{"compound": "orthorhombic calcium metatantalate", "system": "H interstitial defect (Hᵢ)", "method": "the study of a defect in DD-RSH-CAM (with r2SCAN's lattice and size correction)", "E_C − E_D (DD-RSH-CAM) [eV]": 0.96, "defect acceptor ionization energy E_A − E_V from DD-RSH-CAM [eV]": 5.41, "distance of the deepest charge transition level from the closer band edge, calculated with DD-RSH-CAM [eV]": 0.96, "DD-RSH-CAM defect formation energy of the +1 hydrogen interstitial at the valence band edge (relative to gaseous H₂) [eV]": -3.89}
{"compound": "Na3LiO2", "space_group": "P-1", "system": "interstitial H", "method": "the study of a defect in DD-RSH-CAM (with r2SCAN's lattice and size correction)", "E_C − E_D (DD-RSH-CAM) [eV]": 0.83, "defect acceptor ionization energy E_A − E_V from DD-RSH-CAM [eV]": 4.90, "distance of the deepest charge transition level from the closer band edge, calculated with DD-RSH-CAM [eV]": 0.83, "DD-RSH-CAM defect formation energy of the +1 hydrogen interstitial at the valence band edge (relative to gaseous H₂) [eV]": -3.64}